monoclinic SnLa₆P₂Se₃ [C2/m, monoclinic] | r2SCAN+rVV10 | states at the Fermi level per eV per atom of its element (La 5d) 0.50 | states at the Fermi level per eV per atom of its element (La 4f) 0.081 | states at the Fermi level per eV per atom of its element (Sn 5s) 0.002 | states at the Fermi level per eV per atom of its element (Sn 5p) 0.28 | states at the Fermi level per eV per atom of its element (P 3p) 0.054 | states at the Fermi level per eV per atom of its element (Se 4p) 0.059
triclinic CuBa₂TeO₆ [P1̄, triclinic] | r2SCAN | bulk over shear modulus 2.16 | longitudinal sound speed 4.81 km/s | transverse sound speed 2.58 km/s | mean sound speed 2.88 km/s | Debye temperature 353 K | minimum lattice thermal conductivity 0.94 W/(m K)
rhombohedral TcNiO₃ [R3c, rhombohedral] | r2SCAN+U | largest atomic moment 1.65 μB | magnetisation 0.00 T | lead of parallel spins over the best other order -116.2 meV per magnetic atom
Y2AlGaW2O12 [P-3] | PBEsol | lowest optical phonon at the zone centre (negative if imaginary) 120.1 cm⁻¹ | mean electronic relative permittivity 4.802 | long-wavelength refractive index (mean over directions) 2.191 | birefringence (extraordinary less ordinary index) -0.063
TaNi4Ga [F-43m] | PBEsol | lowest optical phonon at the zone centre (negative if imaginary) -90.24 cm⁻¹
rhombohedral SrC₂O₂N₂ [R3c, rhombohedral] | r2SCAN | strongest Raman line 134 cm-1 | strongest Raman line percent of area 27 | strongest Raman line efficiency 62 ×10⁻⁹ per cm per sr | total Raman efficiency 240 ×10⁻⁹ per cm per sr | mean electronic permittivity 3.01
trigonal Rb₃LuB₂O₆ [P3̄m1, trigonal] | r2SCAN | quadrupole coupling size (B) 2.61 MHz | highest NQR line (B) 1.30 MHz | field gradient Vzz (O) -7.15 ×10²¹ V/m² | field gradient's asymmetry (O) 0.64 | quadrupole coupling size (O) 4.43 MHz | highest NQR line (O) 1.24 MHz
BaCu4As2 [Cmmm] | r2SCAN | elastic constant (C44) 28.2 GPa | elastic constant (C55) 12.2 GPa | elastic constant (C66) 34.8 GPa
AlSbO4 [P2/c], (010) surface | r2SCAN | surface energy 1.60 J/m2
rhombohedral NaNO₃(0001)/hexagonal WSe₂(0001) | r2SCAN+rVV10 | work of separation 0.176 J/m² | shortest distance across 3.18 Å | interface dipole 0.0937 eV
cubic BAs [F4̄3m, cubic], arsenic-hydrogen pair (As_{B}–Hᵢ) | r2SCAN | transition level above valence band (+1/0) 1.17 eV | transition level above valence band (0/-1) 1.32 eV
perovskite SrHfS3 [Pnma], La on Sr's site | r2SCAN with HSE06 band edges | transition level above valence band (+1/0) 2.32 eV | transition level below conduction band (+1/0) 0.00 eV
CaFe4As3 [Pnma] | r2SCAN | field gradient Vzz (Ca) 1.26 ×10²¹ V/m² | field gradient's asymmetry (Ca) 0.88 | quadrupole coupling size (Ca) 1.25 MHz | highest NQR line (Ca) 0.245 MHz
tetragonal Ga₂Sr₃O₆ [I4/mmm, tetragonal] | HSEsol | theoretical band gap 2.92 eV
LaPd4CuGa2 [R-3m] | r2SCAN | bulk modulus 116 GPa
orthorhombic Co₅Re [Pmmn, orthorhombic] | r2SCAN | formation energy 0.15 eV/atom